First-principles data

We ran GGA-PBE on Na3Cr4O8 (R3m, No. 160) and found that its maximum local magnetic moment is 2.26 μB, its saturation magnetic polarisation J_s is 0.00 T and its energy gain of the FM state over the most stable alternative spin configuration is -2 meV per magnetic atom.
When NiF3 (P6/mmm) is calculated with r2SCAN+U, the maximum local magnetic moment is 1.14 μB, the saturation magnetic polarisation J_s is 0.21 T, the magnitude of the spin polarization at the Fermi level is 100 % and the energy gain of the FM state over the most stable alternative spin configuration is 15.1 meV per magnetic atom.